First-principles data

[DFT (r2SCAN)] intermetallic MgCo6Ga5 (space group #71): formation enthalpy = -0.16 eV/atom
[WC] magnesium titanium carbide MgTi3C (space group #221): N(E) within ~0.2 eV of EF = 0.595 states/eV per atom
[hybrid DFT (HSE06)] intermetallic Ta5Mn4Fe(110) surface (space group #123), 8.6 Å film: N(E) within ~0.2 eV of EF = 0.326 states/eV per atom, degree of spin polarisation around EF = -12.31 %, maximum local spin moment = 3.585 μB
[r2SCAN shifted to the HSE06 gap] silver zirconium fluoride Ag3Zr2F14 (space group #2): index of refraction at 589 nm for light polarized 32° from the c-axis = 1.59, n(589 nm) at 54° from the a axis = 1.80, refractive index n at 45° from [010] (λ = 589 nm) = 2.14
[r2SCAN+rVV10] intermetallic PtAu3Bi6 (space group #14): average volume of platinum atoms by Bader partitioning = 24.2 Å^3, average volume of gold atoms by Bader partitioning = 24.0 Å^3, average volume of bismuth atoms by Bader partitioning = 27.3 Å^3
[r2SCAN+U] Ti2VO4 (space group P-1) (remark: the magnetic order is undecided): net spin moment = 0.71 μB per atom
[PET-MAD-S 1.6 (machine-learned potential)] La3YTe4F4 (space group #10): Hill-averaged shear modulus GH = 14.56 GPa, aggregate Young's modulus Y (VRH) = 40.19 GPa, maximum zone-centre vibrational frequency of the computational cell = 398.8 cm^-1, ν (Hill average) = 0.380, longitudinal acoustic velocity (polycrystalline average) = 3.687 km s⁻¹, transverse sound velocity vt of the polycrystalline aggregate = 1.622 km s⁻¹
[hybrid DFT (HSE06)] magnesium lanthanum zirconium oxide MgLa2ZrO6 (space group #146): mean atomic volume = 13.2 Å3/atom
[r2SCAN+rVV10] lanthanum magnesium oxide La3MgO (space group #47): occupation n_5d per La atom = 2.2, EF-referenced center of mass of the occupied La 5d partial DOS = -1.23 eV, occupation n_4f per La atom = 0.1, EF-referenced center of mass of the occupied La 4f partial DOS = -1.73 eV, occupation n_2p per O atom = 4.7, EF-referenced center of mass of the occupied O 2p partial DOS = -5.24 eV
[hybrid DFT (HSE06)] Y4Be3O9 (space group R3): theoretical bandgap energy = 5.79 eV
[r2SCAN, against HSE06's band edges] HgZn3S4 (space group Pmn21), P on S's site: donor ionization energy ΔED from the conduction band edge = 1.96 eV, acceptor ionisation energy (EA − EV) = 0.66 eV, distance of the deepest charge transition level from the closer band edge = 0.66 eV
[r2SCAN with HSE06 band edges] ErMoO4F (space group #14), Mg at the Er position, in the growth that favours it most (remark: further charges may be stable): defect formation energy at the valence band maximum (q = 0) = 2.54 eV, defect formation energy at the valence band maximum (q = -1) = 4.02 eV
[DFT (r2SCAN)] La2(CN2)NBr (space group #65): electron DOS effective mass = 0.92 m_e, effective density of states for electrons at T = 300 K = 2.2e+19 cm⁻³, gap to the next-higher conduction band = 0.72 eV, mh* = 1.5 m_e, density-of-states mass md* for holes = 1.8 m_e, Nv at 300 K = 5.9e+19 cm⁻³
[r2SCAN+rVV10] Ag2SiTe3 (space group #9) (remark: without LO-TO splitting): top zone-centre optical mode = 373 cm^-1
[HISS] CsTl2NbTe4 (space group I-42m), (100) surface, 20.5 Å film: E_vac − E_VBM = 5.77 eV
[r2SCAN with spin–orbit coupling] AgAuTeSe3 (space group P21/m), holes (remark: The undoped crystal's own electrons and holes change the coefficient by 10 μV/K or more up to 10¹⁹ per cm³ at 300 K, up to 10²⁰ at 600 K and up to 10²⁰ at 900 K, and the second set's often at heavier doping and lower temperature too. Those values hang on the overlap, and on giving electrons and holes the same relaxation time. r2SCAN can close a real gap. HSE06 gives these bands a gap of 0.28 eV): thermopower at 600 K for a doping level of 1e+18 cm⁻³ = 15 μV K⁻¹, thermopower at 600 K for a doping level of 1e+19 cm⁻³ = 37 μV K⁻¹, thermopower at 600 K for a doping level of 1e+20 cm⁻³ = 116 μV K⁻¹, thermopower at 600 K for a doping level of 1e+21 cm⁻³ = 56 μV K⁻¹
[DFT (PBEsol)] titanium tantalum antimonide Ti2TaSb (space group #123): formation enthalpy = -0.37 eV/atom
[r2SCAN+rVV10] ordered CsBr0.4Cl0.6 (space group #12): E_hull = 74 meV/atom, cohesive energy Ec = 3.23 eV/atom, theoretical density = 3.53 g/cm^3
[PBEsol+DMFT] palladium telluride Pd3Te2 (space group #155), (0001) surface, 7.9 Å film: theoretical bandgap energy = 0.00 eV
[r2SCAN+rVV10 with HSE06 band edges] I4/mmm In(110) on P31c Si3N4(10-10) (remark: this method failed a lab check: a barrier's change between two metals on one substrate): electron Schottky barrier = 4.30 eV, hole Schottky barrier = 1.84 eV
[r2SCAN+rVV10 shifted to the HSE06 gap] BaMgGeS4 (space group #43): refractive index for 589 nm light polarised parallel to the a-axis = 2.19, refractive index along the b axis at 589 nm = 2.16, refractive index at 589 nm for light polarized along c = 2.23
[a learned potential (on structures that it relaxed and DFT didn't)] Ba2TeCl2 (space group #164), ion: Cl, by: vacancy, directions: 1: Cl vacancy migration barrier along the lowest-energy path (machine-learning potential) = 0.25 eV
[DFT (r2SCAN)] intermetallic MgVSn4 (space group #140): PDOS(EF) of vanadium 3d orbitals per eV per atom of V = 0.60, PDOS(EF) of tin 5s orbitals per eV per atom of Sn = 0.037, PDOS(EF) of tin 5p orbitals per eV per atom of Sn = 0.36
[DFT (r2SCAN)] intermetallic AgZn6Al3 (space group #164): minimum Zn–Zn interatomic distance = 2.66 Å, closest Zn–Al contact distance = 2.71 Å, closest Ag–Zn contact distance = 2.74 Å
[r2SCAN+U] LaEuCuO4 (space group I4mm): net spin moment = 0.00 μB per atom
[r2SCAN+rVV10] potassium sodium silver antimonide K3NaAg2Sb2 (space group #6): average electron effective mass = 0.36 m_e
[r2SCAN+U+rVV10] Cs2RbVBr6 (space group Fm-3m): Nv at 300 K = 4.7e+20 cm⁻³, energy offset ΔE to the next same-spin valence band = 0.01 eV, energy distance to the opposite-spin VBM = 0.31 eV
[DFT (r2SCAN)] ScGe3N5 (space group #11): theoretical bandgap energy = 1.91 eV
[DFT (r2SCAN)] intermetallic TaW (space group #227): Fermi-surface rms of the electron group velocity = 0.74 ×10⁶ m/s, ħω_ln = 15 meV, Allen–Dynes root-mean-square phonon frequency ω2 = 17 meV, Eliashberg function moment 2∫ω α²F(ω) dω = 120 meV², λ-weighted median phonon energy = 18 meV, high-energy cut-off of the phonon spectrum = 25 meV
[r2SCAN+rVV10] In2GeTe(110) surface (space group #122): surface electron affinity (semilocal DFT) = 4.39 eV, VBM depth below vacuum (semi-local functional) = 4.78 eV
[DFT (r2SCAN)] radium osmium oxide Ra2OsO6 (space group #58): degree of elongation of the equilibrium particle shape = 1.08, flatness of the equilibrium crystal habit = 1.35, Wulff area ratio A_{hkl}/A_total for the dominant form = 36 %, area-weighted mean surface energy from the Wulff construction = 0.52 J/m^2, E_f of a 5 nm nanoparticle = -1.985 eV/atom, degree of sphericity of the equilibrium crystal habit = 0.91
[hybrid DFT (HSE06)] manganese indium zirconium sulfide MnInZrS3 (space group #63): theoretical bandgap energy = 0.00 eV